DFT results

Calculations on NiPt2 (space group Fm-3m) with r²SCAN yield a cell volume (Z = 4) of 188.4 Å³ and a volume per atom of 15.70 Å³. Calculations on cubic Mn₃Ni (space group Pm3̄m) with LDA (remark: doubtful) yield a cell volume (Z = 1) of 40.00 Å³ and a volume per atom of 10.00 Å³. With r²SCAN, we obtain for trigonal LaScCu₂Ni₂ (space group P3̄m1) a cell volume of 104.4 Å³, a number of atoms in the cell of 6 and a volume per atom of 17.39 Å³. Calculations on SrScO2 (space group P21/m) with r²SCAN yield a cell volume (Z = 4) of 319.8 Å³.